rhombohedral Ca2Hf2ON3 (R-3m)
functional: r2SCAN meta-GGA
minimum plasma energy over polarizations: 4.08 eV
second-highest principal plasma energy divided by the highest: 1
integrated solar absorptance A_sol of an optically flat surface: 56 %
visible light transmittance of a film 10 nm thick: 91 %
plasmonic quality factor −ε_1/ε_2 at 633 nm: 0.00
optical reflectance for 633 nm light: 5 %

orthorhombic RaAu (Cmcm), wavelength: 633, thickness: 10
functional: r2SCAN meta-GGA
minimum plasma energy over polarizations: 3.58 eV
second-highest principal plasma energy divided by the highest: 0.83
optical reflectance for 633 nm light: 53 %
plasmonic quality factor −ε_1/ε_2 at 633 nm: 0.50
L* colour parameter: 73
CIELAB red–green component: 4

orthorhombic Li6CaSn2Bi (Immm)
functional: r2SCAN meta-GGA
minimum plasma energy over polarizations: 3.20 eV
second-highest principal plasma energy divided by the highest: 0.84
integrated solar absorptance A_sol of an optically flat surface: 52 %
visible light transmittance of a film 10 nm thick: 79 %
plasmonic quality factor −ε_1/ε_2 at 633 nm: 0.00
optical reflectance for 633 nm light: 19 %

rhombohedral Li12Mg4Pd5Ge5Te3 (R3m)
functional: r2SCAN+rVV10
minimum plasma energy over polarizations: 0.26 eV
second-highest principal plasma energy divided by the highest: 1
integrated solar absorptance A_sol of an optically flat surface: 48 %
visible light transmittance of a film 10 nm thick: 84 %
plasmonic quality factor −ε_1/ε_2 at 633 nm: 0.00
optical reflectance for 633 nm light: 20 %